Calculated properties

LiSrP (P63/mmc) was studied in DFT (r2SCAN), where its total magnetic moment equals 0.00 μB/formula unit.
Within r2SCAN+U, Al1 Co1 Fe1 O4 (P4<sub>1</sub>22) is found to have a total magnetic moment of 2.00 μB/formula unit.
Nb1 O1 S2 Sc1 (R-3m) was studied in DFT (r2SCAN), where its total magnetic moment equals 0.00 μB/formula unit.
Eu2 Ge1 S4 (P2<sub>1</sub>) was studied in r2SCAN+rVV10, where its total magnetic moment equals 14.0 μB/formula unit.
Ag1 C6 Cs2 Ga1 (Amm2) was studied in DFT (r2SCAN), where its total magnetic moment equals 0.00 μB/formula unit.
InAl3P4 (P-43m) was studied in r2SCAN+rVV10, where its total magnetic moment equals 0.00 μB/formula unit.
F17 Mn12 O7 (P1) was studied in r2SCAN+U, where its total magnetic moment equals 0.00 μB/formula unit.
Fe1 O10 Si4 Sr1 (P4/ncc) was studied in r2SCAN+U (remark: the magnetic order is undecided), where its total magnetic moment equals 4.0 μB/formula unit.
Within DFT-PBE, B2 Cd1 Ir2 (Fddd) is found to have a total magnetic moment of 0.00 μB/formula unit.
Within hybrid DFT (HSE06), O8 S2 Sn1 (Pa-3) is found to have a total magnetic moment of 0.00 μB/formula unit.
Co1 F7 Sn1 (Pnna) was studied in r2SCAN+U+rVV10, where its total magnetic moment equals 0.00 μB/formula unit.
In1 O3 Ti1 (Pbca) was studied in r2SCAN+U, where its total magnetic moment equals 0.00 μB/formula unit.
Ba12 Hf1 O20 (I4/mmm) was studied in DFT (r2SCAN), where its total magnetic moment equals 0.00 μB/formula unit.
Within v2-sregTM, Co2 Ni3 Pt2 (C2/m) is found to have a total magnetic moment of 6.24 μB/formula unit.
Within r2SCAN+rVV10, Ni3Se4 (R-3m) is found to have a total magnetic moment of 0.00 μB/formula unit.
Fe3 Ge5 Y2 (Ibam) was studied in DFT-PBE (remark: other calculations of this phase find no net moment), where its total magnetic moment equals 1.96 μB/formula unit.
Within r2SCAN+rVV10, O3 Se1 Sr1 (Pnma) is found to have a total magnetic moment of 0.00 μB/formula unit.
Within optB86b-vdW, CaGeI4 (Pmma) is found to have a total magnetic moment of 0.00 μB/formula unit.
Within r2SCAN+rVV10, Co1 Mg1 Te3 (C2/m) is found to have a total magnetic moment of 0.00 μB/formula unit.
Y3Pt2Ge5 (Cmcm) was studied in DFT (r2SCAN), where its total magnetic moment equals 0.00 μB/formula unit.
Within HSEsol, Fe5 Ni2 Pt1 (I4/mmm) is found to have a total magnetic moment of 17.46 μB/formula unit.
Within DFT (r2SCAN), CaCuBi (P63mc) is found to have a total magnetic moment of 0.00 μB/formula unit.
Within DFT-PBE, Be1 Ir1 Ta1 (Pnma) is found to have a total magnetic moment of 0.00 μB/formula unit.
Within r2SCAN+rVV10, Co1 S1 (F-43m) is found to have a total magnetic moment of 0.00 μB/formula unit.
Within HSEsol, Au2 Ti1 (I4/mmm) (remark: in its own antiferromagnetic order) is found to have a total magnetic moment of 0.00 μB/formula unit.
Within DFT (r2SCAN), Fe5 Si1 (P-3m1) is found to have a total magnetic moment of 12.5 μB/formula unit.
Li4 Na1 Sb1 (P6/mmm) was studied in DFT (r2SCAN), where its total magnetic moment equals 0.00 μB/formula unit.
Within DFT (r2SCAN), Ca1 Ni2 (I4<sub>1</sub>/amd) is found to have a total magnetic moment of 0.62 μB/formula unit.
Within DFT (r2SCAN), FeCo2Pb (Fm-3m) is found to have a total magnetic moment of 6.0 μB/formula unit.
Cr2 O4 Si1 (Fddd) was studied in r2SCAN+U+rVV10, where its total magnetic moment equals 0.00 μB/formula unit.
Within DFT (r2SCAN), Hf3 Se6 Te2 V1 (Pm) (remark: another spin order may be lower) is found to have a total magnetic moment of 1.38 μB/formula unit.
Within PBEsol+SOC, F6 Ir1 Li1 (R-3m) (remark: another spin order may be lower) is found to have a total magnetic moment of 0.85 μB/formula unit.